Computed values

With r²SCAN+rVV10 with HSE06 band edges, we obtain for Si_As in monoclinic CuAsO₄ (space group C2/m) (equilibrated with the crystal's decomposition phases) (remark: further charges may be stable) an E_form at the VBM (q = -1) of 3.12 eV.

Calculations on Li_Sr in orthorhombic Sr₃WN₄ (space group Pmn2₁) (2a site, fractional coordinates 0, 0.14, 0, growth limit where the defect forms most readily) with r²SCAN with HSE06 band edges (remark: further charges may be stable) yield an E_form at the VBM (q = 0) of 2.29 eV and an E_form at the VBM (q = -1) of 2.87 eV.

Calculations on N_Se in tetragonal In₂TeSe₄ (space group I4/m) (in the growth regime where the defect forms most readily) with r²SCAN+rVV10 with HSE06 band edges yield an E_form at the VBM (q = +1) of 3.33 eV, an E_form at the VBM (q = 0) of 3.57 eV and an E_form at the VBM (q = -1) of 4.37 eV.

With r²SCAN with HSE06 band edges, we obtain for Dy on Cu's site in CuNb13O33 (space group C2/m) (in the growth that favours it most) (remark: further charges may be stable; By its imaginary polar vibration the perfect crystal would distort at 0 K, and these numbers are for the undistorted form) an E_form at the VBM (q = +2) of -0.53 eV, an E_form at the VBM (q = +1) of 1.44 eV and an E_form at the VBM (q = 0) of 3.41 eV.

With r²SCAN+rVV10 with HSE06 band edges, we obtain for N_Se in monoclinic CsGaSe₃ (space group P2₁/c) (4e (0.05, 0.68, 0.86), under optimal growth conditions for forming this defect) an E_form at the VBM (q = +1) of 3.47 eV, an E_form at the VBM (q = 0) of 3.45 eV and an E_form at the VBM (q = -1) of 5.07 eV.

With r²SCAN with HSE06 band edges, we obtain for W_Ga in wurtzite gallium(III) nitride (in the growth regime where the defect forms most readily) (remark: further charges may be stable) an E_form at the VBM (q = +3) of -2.63 eV.

Calculations on Se_Si in orthorhombic Mg₂SiSe₄ (space group Pnma) (in the growth regime where the defect forms most readily) with r²SCAN with HSE06 band edges yield an E_form at the VBM (q = -4) of 11.47 eV.

With r²SCAN with HSE06 band edges, we obtain for Hᵢ in triclinic Sr₂Sc₂(B₂O₅)(BO₃)₂ (space group P1̄) (in the growth regime where the defect forms most readily) an E_form at the VBM (q = +1) of -2.11 eV and an E_form at the VBM (q = -1) of 5.31 eV.